MnFeSi8 in Cmmm
functional: SevenNet-0 (machine-learned potential)
volume: 14.0 Å³/atom

BaZn₂Al₅ in Immm, No. 71
functional: r2SCAN
density: 4.20 g/cc
formation energy with respect to competing phases: 32 meV atom⁻¹
cohesive energy per atom: 3.04 eV/atom
total DOS at the Fermi energy: 0.25 per eV per atom

ZnGa₂S₄ (100) [I4̄] with an AlGaN₂ (100) [Pmc2₁] [wurtzite (11-20)] overlayer, lattice match 2
functional: r2SCAN+rVV10
work of separation: 0.590 J/m²
minimum interfacial distance: 1.91 Å
interface dipole: -1.11 eV

Pt₅Cu₂ in C2/c, No. 15
functional: r2SCAN
average Bader volume of Pt: 16.0 Å^3
average Bader volume of Cu: 10.2 Å^3

CoV₃P₄ in Pm, No. 6
functional: PBEsol+DMFT
calculated E_g: 0.00 eV

Ti3WAl2C2 in P3m1, neutral C vacancy (next to 6 Ti), 32-atom cell, from the pure elements
functional: PET-OMAD-S (machine-learned potential)
ΔE_f: 2.99 eV

PtSiSb in Pbca, No. 61
functional: HSE06+D3
calculated E_g: 0.43 eV

W2PdPt3 in Pmm2
functional: r2SCAN
Fermi-level density of states: 0.54 per eV per atom

Al₃BC (202̄1) surface in P6₃/mmc, No. 194
functional: r2SCAN
remark: may be polar
surface energy per unit area: 1.98 J/m²

Cd2AgInS4 in Cm
functional: PBEsol
remark: doubtful: the gap is so narrow that the bands may be crossed or inverted
calculated lowest direct bandgap: 0.131 eV

normal spinel ZnV₂O₄
functional: PBEsol
remark: not the ground state
minimum optical phonon frequency ω_min at the Γ point (imaginary modes negative): -28.16 cm^-1

LaP2 in Cc
functional: r2SCAN
K_0: 71 GPa

Zr₄NiCu in I422, No. 97
functional: r2SCAN
Fermi-level density of states: 0.93 per eV per atom

Be in P6₃/mmc, No. 194, using the r²SCAN-relaxed structure
functional: RPA
K_0: 123 GPa
measured: bulk modulus 115.1 GPa

Sc₄RuCo in I422, No. 97, at 2 GPa
functional: PBEsol
volume: 18.2 Å³/atom

TiTaS2Se2 in C2/m
functional: HSE06+D3(BJ)
remark: doubtful: it includes the strain energy of another functional's geometry
formation energy from the elements: -1.22 eV/atom

amorphous Al₂₈.₅₇Mg₁₄.₂₉O₅₇.₁₄, N-on-O substitution, site-to-site average
functional: HSE06
remark: this method failed its lab check; a learned potential made the glass
(+/0) level relative to the valence band maximum: 1.59 eV
(+/0) level's depth below the conduction band minimum: 3.58 eV
(0/-) level relative to the valence band maximum: 1.93 eV
(0/-) level's depth below the conduction band minimum: 3.24 eV
(+/-) level relative to the valence band maximum: 1.76 eV
(+/-) level's depth below the conduction band minimum: 3.41 eV

Ag₂ZnSnTeS₃ in Cm, No. 8
functional: r2SCAN with spin–orbit coupling
remark: The undoped crystal's own electrons and holes change the coefficient by 10 μV/K or more up to 10¹⁹ per cm³ at 600 K and up to 10²⁰ at 900 K, and the second set's often at heavier doping and lower temperature too. Those values, of which some even have their sign reversed, hang on the gap, and on giving electrons and holes the same relaxation time. r2SCAN usually makes a gap too narrow. HSE06 gives these bands a gap of 0.89 eV
thermoelectric power of the undoped crystal along its least conducting principal axis at 300 K: -489 uV/K
thermoelectric power of the undoped crystal along its least conducting principal axis at 600 K: -268 uV/K
thermoelectric power of the undoped crystal along its least conducting principal axis at 900 K: -209 uV/K

CaSc7O8 in Fm-3m
functional: r2SCAN
volume: 11.2 Å³/atom

CaAg₂S₂ in P3̄m1, No. 164
functional: r2SCAN+rVV10
formation energy from the elements: -1.07 eV/atom

InAlGaP3 in Cc
functional: GFN1-xTB (tight binding)
volume: 23.1 Å³/atom

Rb₅AgO₂S in P4/mmm, No. 123
functional: r2SCAN+rVV10
hull distance: 25 meV atom⁻¹
cohesive energy per atom: 2.89 eV/atom
density: 3.57 g/cc

Ba2Sc2O5 in Pnma
functional: r2SCAN shifted to the HSE06 gap
E_onset (direct absorption, α = 1/μm): 4.66 eV
calculated absorption threshold measured from the band-gap energy: 0.50 eV
E_onset (direct absorption, α = 10/μm): 5.45 eV
589 nm absorption coefficient due to k-conserving transitions: 0.00 per μm
ideal solar conversion efficiency of a 0.5 micron thick PV cell without phonon-assisted absorption: 0.0 %

Na₃HgF₆ in R3, No. 146, at 4 GPa
functional: PET-MAD-S 1.6 (machine-learned potential)
remark: without LO-TO splitting
ω_max(Γ): 461 cm^-1